Computed values

1. Th2S3 in No. 62, (101)-oriented surface: r²SCAN (remark: on (101), next to Th) barrier to splitting adsorbed H2 in r2SCAN 0.05 eV, energy of H2's fragments side by side in r2SCAN -0.53 eV, transition-state energy for splitting H2 in r2SCAN -0.15 eV